{"formula": "lanthanum rhodium ruthenium oxide (La2RhRuO8)", "sg": "#2", "xc": "DFT (r2SCAN)", "45 component of the elastic stiffness tensor in Voigt notation [GPa]": -3.9, "46 component of the elastic stiffness tensor in Voigt notation [GPa]": 10.5, "56 component of the elastic stiffness tensor in Voigt notation [GPa]": 12.9}
{"formula": "BaCdOS", "sg": "#186", "xc": "HISS", "calculated Eg (direct) [eV]": 3.541, "hole effective mass mh* harmonically averaged over directions [m_e]": 0.575}
{"formula": "Au2SiSe3", "sg": "#36", "xc": "DFT (r2SCAN)", "cell volume per atom [Å³ per atom]": 26.8}
{"formula": "K-phase YSiO2N", "sg": "C2/c", "case": "C on O's site, site 8f at 0.16 0.48 0.7", "xc": "r2SCAN with HSE06 band edges", "remark": "By its imaginary polar vibration the perfect crystal would distort at 0 K, and these numbers are for the undistorted form", "zero-phonon line (ZPL) for hole capture at q = -2 [eV]": 3.01, "lattice reorganization energy λ (h⁺ capture, initial q = -2) [eV]": 1.07, "mean phonon energy Eph for capture of a hole by the -2 charge state [meV]": 69, "lower limit on the Huang–Rhys factor for hole capture by a center of charge -2": 15.4, "classical activation energy for non-radiative capture of a hole by the defect with charge -2 [eV]": 0.89, "luminescence peak if a centre of charge -2 captures a hole radiatively [eV]": 1.95}
{"formula": "gadolinium indate (GdInO3)", "sg": "#185", "case": "In 3d core level, reference: indium, in space group 139", "xc": "DFT (r2SCAN)", "BE relative to the VBM [eV]": 442.67, "chemical shift of the core level [eV]": -1.23, "initial-state contribution to the binding energy shift [eV]": -2.85, "core-hole screening contribution to the binding energy shift [eV]": 1.62}
{"formula": "La3Ir2Ga3", "sg": "C2/m", "xc": "DFT (r2SCAN)", "ε1 at 633 nm": -1.0, "dielectric loss factor ε″ at 633 nm wavelength": 21}
{"formula": "Ag2Mg3F8", "sg": "C2/m", "case": "at 300 K", "xc": "DFT (r2SCAN)", "κL ∥ a (within one 100 nm grain) [W/(m·K)]": 1.2, "lattice contribution to the thermal conductivity along b within one grain of size 100 nm [W/(m·K)]": 1.7, "intragrain lattice thermal conductivity along c for a grain size of 100 nm [W/(m·K)]": 2.4}
{"formula": "sodium tin sulfide (Na2Sn2S3)", "sg": "#8", "xc": "r2SCAN+rVV10", "11 component of the elastic stiffness tensor in Voigt notation [GPa]": 51.4, "12 component of the elastic stiffness tensor in Voigt notation [GPa]": 15.8, "13 component of the elastic stiffness tensor in Voigt notation [GPa]": 16.1, "22 component of the elastic stiffness tensor in Voigt notation [GPa]": 55.6, "23 component of the elastic stiffness tensor in Voigt notation [GPa]": 13.6, "33 component of the elastic stiffness tensor in Voigt notation [GPa]": 37.7}
{"formula": "Tb2CrN4", "sg": "P21/m", "xc": "DFT (r2SCAN)", "density of states effective mass for electrons [m_e]": 2.3, "effective density of states for electrons at T = 300 K [cm⁻³]": 8.7e+19, "energy separation between the two lowest conduction bands [eV]": 0.40, "hole effective mass mh* [m_e]": 1.6, "mdh* [m_e]": 2.9, "effective density of states in the valence band at 300 K [cm⁻³]": 1.2e+20}
{"formula": "ordered SnTe0.5S1.5", "sg": "#12", "case": "H interstitial (H_i), in the growth environment that most promotes this defect", "xc": "r2SCAN+rVV10 with HSE06 band edges", "midgap formation energy [eV]": 0.74}
{"formula": "CaSc2SnO6", "sg": "R3", "xc": "DFT (PBEsol)", "wavenumber of the lowest-lying optical phonon at the Brillouin zone centre (negative if imaginary) [cm^-1]": 168.4, "average high-frequency dielectric constant": 4.436, "mean long-wavelength refractive index": 2.106, "refractive index difference ne − no": -0.071}
{"formula": "beryllium metaphosphate (BeP2O6)", "sg": "#14", "xc": "DFT (r2SCAN)", "shear modulus [GPa]": 42.8, "Young's modulus E [GPa]": 99.7, "Poisson's coefficient ν": 0.17, "mass density [g/cm³]": 2.65, "K [GPa]": 40.1, "universal anisotropic index": 1.9}
{"formula": "NbB(001) on top of Ba2ZnO3(001)", "xc": "r2SCAN+rVV10", "remark": "this method failed a lab check: work of separation", "ideal work of separation [J m⁻²]": 1.78}
{"formula": "Ni5Sn intermetallic", "sg": "#65", "xc": "DFT (r2SCAN)", "11 component of the elastic stiffness tensor in Voigt notation [GPa]": 265, "12 component of the elastic stiffness tensor in Voigt notation [GPa]": 153, "13 component of the elastic stiffness tensor in Voigt notation [GPa]": 150, "22 component of the elastic stiffness tensor in Voigt notation [GPa]": 242, "23 component of the elastic stiffness tensor in Voigt notation [GPa]": 162, "33 component of the elastic stiffness tensor in Voigt notation [GPa]": 257}
{"formula": "LiUAsO", "sg": "#129", "xc": "hybrid DFT (HSE06)", "calculated spin-resolved band gap (one channel) [eV]": 1.12}
{"formula": "TaMoW2 intermetallic", "sg": "#225", "xc": "hybrid DFT (HSE06)", "wavenumber of the lowest-lying optical phonon at the Brillouin zone centre (negative if imaginary) [cm^-1]": 175.0}
{"formula": "cesium cerium iodide (Cs2CeI6)", "sg": "#164", "xc": "SG4", "remark": "without LO-TO splitting", "highest-frequency Γ mode without LO–TO splitting [cm^-1]": 165}
{"formula": "BaAg2Al2 intermetallic", "sg": "#139", "xc": "DFT (r2SCAN)", "reflectance at a wavelength of 450 nm [%]": 55, "reflectance at a wavelength of 550 nm [%]": 70, "reflectance at a wavelength of 633 nm [%]": 69, "reflectance at a wavelength of 650 nm [%]": 68}
{"formula": "delta′-strontium metasilicate", "xc": "an estimate of Ce³⁺'s light (r2SCAN+U ΔSCF and a learned potential's force constants)", "predicted Stokes shift ΔS of the Ce³⁺ activator [eV]": 0.24, "predicted full width at half maximum of each of the two Ce³⁺ emission sub-bands at 300 K [meV]": 195}
{"formula": "TiTa6Ru5", "sg": "Cmmm", "xc": "DFT (r2SCAN)", "volume-specific absorption cross-section σ_abs/V of a small sphere in H₂O (400–700 nm) [μm²/μm³]": 10, "volume-specific absorption cross-section σ_abs/V of a small sphere in H₂O (700–1350 nm) [μm²/μm³]": 3.6}
{"formula": "ordered Mg0.5Cd0.5Se", "sg": "#156", "case": "native Se interstitial (Se_i), in the growth environment that most promotes this defect", "xc": "r2SCAN+rVV10 with HSE06 band edges", "ΔEf(q = +2) with the Fermi energy at the VBM [eV]": 0.85, "ΔEf(q = +1) with the Fermi energy at the VBM [eV]": 1.11, "ΔEf(q = 0) with the Fermi energy at the VBM [eV]": 1.53, "ΔEf(q = -2) with the Fermi energy at the VBM [eV]": 5.68}
{"formula": "dinickel silicide (Ni2Si)", "sg": "#129", "xc": "DFT (r2SCAN)", "remark": "metallic, and in good metals electrons carry most of the heat", "Wiedemann–Franz estimate of κe at T = 300 K [W/(m·K)]": 44, "Pugh's ratio B/G": 3.35, "longitudinal sound velocity [km/s]": 6.29, "transverse speed of sound [km/s]": 2.91, "average speed of sound [km/s]": 3.27, "TD [K]": 435, "minimal lattice thermal conductivity (k_min) [W/(m·K)]": 1.3}
{"formula": "Ti-terminated Mn5Si3-type Ti5Si3(10−11) with a Cd(0001) overlayer", "xc": "r2SCAN+rVV10", "ideal work of separation [J m⁻²]": 2.09, "work of adhesion (lesser of the work of separation and twice the metal surface energy) [J m⁻²]": 0.92, "contact angle [°]": 0, "equilibrium interfacial distance d0 [Å]": 1.83}
{"formula": "iron palladium selenide (FePd2Se2)", "sg": "#72", "xc": "DFT (r2SCAN)", "mean density of states in a window of roughly ±0.2 eV centred on EF [states/eV per atom]": 0.541, "spin polarization ratio near the Fermi energy [%]": 5.83, "highest spin moment of any atom [μB]": 2.813}
{"formula": "PtSeTe on MoTeS", "xc": "r2SCAN+rVV10", "remark": "unreliable, as it has next to no gap", "interface binding energy [meV Å⁻²]": 16.68, "interlayer distance d [Å]": 3.521, "interface dipole potential step [eV]": -0.254}
{"formula": "CeO2(110) on top of CaTiO3(001)", "xc": "r2SCAN+rVV10", "ideal work of separation [J m⁻²]": 1.22, "smallest cross-interface atomic separation [Å]": 2.33, "interfacial dipole energy [eV]": -0.230}
{"formula": "Mo11Cr5 intermetallic", "sg": "#6", "xc": "DFT (r2SCAN)", "heat of formation [eV/atom]": 0.12}
{"formula": "C14H23NOSi", "sg": "#2", "xc": "r2SCAN+rVV10", "E above hull [meV/atom]": 148, "cohesive energy [eV/atom]": 4.55, "mass density [g/cm³]": 1.24}
{"formula": "Ca2Ga2Se2S3", "sg": "#164", "case": "holes", "xc": "r2SCAN + spin-orbit coupling", "highest power factor normalised by the relaxation time at 300 K [×10¹⁰ W/(m K² s)]": 5.5, "highest power factor normalised by the relaxation time at 600 K [×10¹⁰ W/(m K² s)]": 13, "highest power factor normalised by the relaxation time at 900 K [×10¹⁰ W/(m K² s)]": 19}
{"formula": "Zn7SeTe6", "sg": "R3m", "xc": "r2SCANh", "calculated Eg (direct) [eV]": 1.765}
{"formula": "NpOF3", "sg": "C2/m", "xc": "r2SCAN+rVV10 shifted to the HSE06 gap", "long-wavelength index of refraction": 1.74, "high-frequency relative permittivity": 3.03, "refractive index n (λ = 589 nm)": 1.77, "zero-frequency electronic birefringence Δn(0)": 0.337, "589 nm birefringence": 0.361, "V-number": 36}
{"formula": "rubidium scandium oxide (RbScO2)", "sg": "#194", "xc": "DFT (r2SCAN)", "r2SCAN phonon thermal conductivity in the a direction at 300 K from Boltzmann transport theory [W/(m·K)]": 10.00, "lattice thermal conductivity along the b axis at 300 K (BTE, r2SCAN) [W/(m·K)]": 10.00, "c-axis phonon thermal conductivity κph at T = 300 K (Boltzmann transport equation, r²SCAN meta-GGA) [W/(m·K)]": 7.15, "r2SCAN BTE mean free path Λ50 at 50% thermal conductivity accumulation at 300 K [nm]": 17.3, "isotope-pure κph at T = 300 K, averaged over directions (BTE, r2SCAN) [W/(m·K)]": 9.13, "Γ_4ph/Γ_total of heat-carrying phonons at 300 K (r2SCAN, BTE) [%]": 8.0}